Crystal; Space group; Functional; Result
scandium platinum arsenide ScPtAs; F-43m, cubic; DFT-r2SCAN; calculated band gap with spin-orbit coupling 0.00 eV
Li4MgTeO6; C2, monoclinic; DFT-r2SCAN; "electrons per atom (filled shells, Te 5s) 0.7; band centre from the valence band top (filled shells, Te 5s) -8.60 eV; electrons per atom (filled shells, Te 5p) 1.3; band centre from the valence band top (filled shells, Te 5p) -4.77 eV; electrons per atom (filled shells, O 2p) 5.2; band centre from the valence band top (filled shells, O 2p) -1.84 eV"